hexagonal Ti3Rh2Sn3 (P-62m, hexagonal) by r2SCAN → avg. Bader vol. (Ti) 10.8 Å3, avg. Bader vol. (Rh) 20.5 Å3, avg. Bader vol. (Sn) 23.0 Å3
cubic CaScCo4 (F-43m, cubic) by r2SCAN → avg. Bader vol. (Ca) 11.8 Å3, avg. Bader vol. (Sc) 11.5 Å3, avg. Bader vol. (Co) 16.1 Å3
KNaPdH4 (I-4m2) by r2SCAN → avg. Bader vol. (K) 20.7 Å3, avg. Bader vol. (Na) 11.3 Å3, avg. Bader vol. (Pd) 28.9 Å3, avg. Bader vol. (H) 12.3 Å3
monoclinic Cs3AlGe2O7 (C2/c, monoclinic) by r2SCAN → avg. Bader vol. (Cs) 35.7 Å3, avg. Bader vol. (Al) 3.5 Å3, avg. Bader vol. (Ge) 7.9 Å3, avg. Bader vol. (O) 18.0 Å3